First-principles data

Crystal  Symmetry  Theory  Result  lab value
tetragonal CoSr3ON2  #123  r²SCAN  C_v(50 K) 37.1 J/(mol K); C_v(100 K) 88.9 J/(mol K); C_v(200 K) 134.4 J/(mol K); C_v(298 K) 151.9 J/(mol K); C_v(600 K) 167.3 J/(mol K); C_v(1000 K) 172.2 J/(mol K)  -
tetragonal PdCoBaSb2  #129  r²SCAN  E_hull 124 meV/atom; cohesive energy per atom 3.79 eV/atom; DOS(E_F) 0.44 per eV per atom; unenhanced Sommerfeld coefficient γ 5.15 mJ/(mol K²); mass per unit volume 7.53 g/cm^3; SOC-corrected formation energy -0.598 eV/atom  -
tetragonal Pd14Ag2Te9  #87  r²SCAN  E_hull 40 meV/atom; cohesive energy per atom 3.67 eV/atom; DOS(E_F) 0.37 per eV per atom; unenhanced Sommerfeld coefficient γ 21.8 mJ/(mol K²); mass per unit volume 9.71 g/cm^3; SOC-corrected formation energy -0.313 eV/atom  density = 9.993 g/cm³ (lukkulaisvaaraite, calculated from X-ray cell)
tetragonal In7Ag8Cs16BrCl48  #139  a learned potential, harmonic, on a structure that the potential relaxed and DFT didn't  MLIP ratio of the top to the bottom of the first phonon gap (1 if gapless) 1.1; vibrational zero-point energy calculated with a machine learning force field 21.8 meV/atom; MLIP vibrational entropy S_vib at 298 K 3608 J/(mol K)  -